PET-OMat-S+D3(BJ) (machine-learned potential) run on HfZrS4 [C2/c], neutral S interstitial, 36-atom cell, from the pure elements finished: formation energy E_f = 1.1 eV
DFT-HSE06 run on Sr₂MnGe₂O₇ melilite, neutral Va(O) (site 1 of 3), 48-site supercell, all Δμ = 0 relative to the elemental phases finished: formation energy E_f = 3.6 eV
DFT-r2SCAN run on IrOs₂O₆ [Pnnm], neutral Va(O), in the oxygen-rich limit finished: formation energy E_f = 4.0 eV
DFT-HSE06 run on SrAg₂Al₃ [P6/mmm], neutral Va(Al), 36-site supercell, all Δμ = 0 relative to the elemental phases (remark: doubtful: it includes the strain energy of another functional's geometry) finished: formation energy E_f = 1.3 eV
DFT-PBEsol run on La2PdGe2 [C2/m], neutral H interstitial, 30-atom cell, from the pure elements finished: formation energy E_f = -0.8 eV
DFT-HSE06 run on PtZn7 [Fm-3m], neutral Zn-on-Pt antisite, 32-atom cell, Zn-rich (remark: doubtful: it includes the strain energy of another functional's geometry) finished: formation energy E_f = 0.6 eV
BEEF-vdW run on SrAg₃Ga [I4mm], neutral Va(Ga), 25-site supercell, all Δμ = 0 relative to the elemental phases (remark: doubtful: it includes the strain energy of another functional's geometry) finished: formation energy E_f = -0.9 eV
MACE-MPA-0 (machine-learned potential) run on Ru₂CoNi [P6̄m2], neutral Va(Co), 36-site supercell, all Δμ = 0 relative to the elemental phases finished: formation energy E_f = 1.8 eV